First-principles data

| Crystal | Space group | Theory | Result |
|---|---|---|---|
| LiCaGe2 | Pnma | PBE | unit cell volume (Z = 4) 341.1 Å³ |
| Os2IrB6 | No. 59 | r2SCAN | unit cell volume 166.3 Å³; number of atoms in the cell 18; volume per atom 9.240 Å³ |
| Ti2V2Ir | No. 139 | HSE06 | unit cell volume (Z = 2) 143.0 Å³ |
| Ti2Zn3Si | No. 51 | r2SCAN | unit-cell volume 174.1 Å³; number of atoms in the cell 12; volume per atom 14.51 Å³ |